With DFT-r2SCAN, we obtain for CsCl-type TiCo a cell volume V (2 atoms) of 26.68 Å³.